Task: estimate the HSEsol result for HfMoWN3 (Imm2).
Answer: N(E) within ~0.2 eV of EF 0.385 states/eV per atom

Q: What does PBEsol give for a film with its surfaces parallel to the (001) planes of SrCa4Au2 (about 8 Å thick (on the ordered crystal's own axes))?
A: The N(E) within ~0.2 eV of EF is 0.690 states/eV per atom.

Task: estimate the PBEsol result for ordered TiSi0.5Ge0.5 (P2/m).
Answer: N(E) within ~0.2 eV of EF 0.586 states/eV per atom, Drude ħω_p (rms average over x, y and z) 4.675 eV and direction-averaged ρλ 11.96 10⁻¹⁶ Ω m²

Q: What does PBEsol give for AgInRuH6 (P312) (on the lattice of KInRuH6) (remark: doubtful: a control may not isolate what it is meant to, or may not be quite as described)?
A: The N(E) within ~0.2 eV of EF is 0.160 states/eV per atom.

Task: estimate the rev-vdW-DF2 result for orthorhombic SrMoO3 (+4.5% shear strain between [100] and [001]) (remark: doubtful).
Answer: N(E) within ~0.2 eV of EF 0.410 states/eV per atom

Q: What does MS-PBEl give for a (101) film of Sc3PdGa2 (about 9 Å thick ({310} on the underlying cubic axes), with Pb for the outermost Ga)?
A: The N(E) within ~0.2 eV of EF is 0.675 states/eV per atom.

Task: estimate the PBEsol result for the (10-10) Pd2NiTe6 surface (P-31m) (6.0 Å film).
Answer: N(E) within ~0.2 eV of EF 0.485 states/eV per atom

Task: estimate the r2SCAN+SOC result for Pd3In (Pm-3m) (+1.5% biaxial strain in the (111) plane, other dimensions held).
Answer: N(E) within ~0.2 eV of EF 0.739 states/eV per atom, mean carrier speed at the Fermi energy 3.749 10⁵ m/s, energy difference ΔE with respect to the unstrained lattice 7.729 meV atom⁻¹ and mean in-plane stress (negative in compression) 4.944 GPa

Q: What does HSE06 give for Mn3ZnGe2 (P6/mmm) (on the lattice of Mn3SnGe2)?
A: The N(E) within ~0.2 eV of EF is 0.387 states/eV per atom, the spin polarization near the Fermi level is -58.25 % and the largest on-site spin moment is 3.549 μB.